1. Ti$_{3}$Ta$_{2}$N$_{6}$ (#119): r2SCAN cell volume (Z = 2) 219.3 Å³
2. Nb$_{2}$V$_{2}$CN$_{3}$ (#10): PBEsol unit cell volume (8 atoms) 76.69 Å³
3. Pb$_{2}$LaNbO$_{6}$ (#225): PBEsol unit cell volume 630.1 Å³, number of atoms in the cell 40
4. Pd$_{4}$PtSnP (#25): r2SCAN cell volume V 109.5 Å³, number of formula units Z 1
5. ZrSe2 (I41/amd): HSE06 unit cell volume 322.6 Å³, number of atoms in the cell 12
6. phase III potassium nitrate: SCAN cell volume V (hexagonal axes) 222.0 Å³, number of atoms in the cell 15
7. Ga4C (Pm-3m): r2SCAN conventional cell volume 79.80 Å³, number of atoms in the cell 5, volume per atom 15.96 Å³
8. PdCo$_{3}$B$_{2}$ (#42): PBEsol cell volume V (24 atoms) 220.6 Å³